Calculated properties

Within r2SCAN+rVV10, BeO in Pnma, no. 62 (temperature: 300, grain: 20) is found to have a lattice thermal conductivity along [001] at 300 K obtained by solving the BTE with r2SCAN force constants of 87.14 W/mK. Measurements on BeO (P63mc) find a thermal conductivity of 250 W/(m K) (substrate).